Simulation summary

* barium manganese zirconium oxide (Ba8MnZr7O24) [Pm-3m]: r2SCAN0 highest magnetic moment on any atom 2.81 μ_B, net magnetization 0.00 T
* trigonal BaMg2Bi2(10-11)/tetragonal PtS(110): r2SCAN+rVV10 with HSE06 band edges VBM of the film relative to the substrate 1.15 eV